Simulation summary

crystal	symmetry	functional	result
Y12Co6Ag	Im-3	DFT-r2SCAN	magnetisation 0.019 T; spin polarisation at Fermi level 38 %
GaAl2BAs4	P3m1	DFT (LDA)	lowest optical phonon at the zone centre (negative if imaginary) 51.80 cm⁻¹
NiRhF6	R-3	r²SCAN+U	volume 11.9 Å³ per atom
Na8TiAs4	Fd-3m	DFT-r2SCAN	mean on site force constant (Na) 33 N/m; mean on site force constant (Ti) 206 N/m; mean on site force constant (As) 87 N/m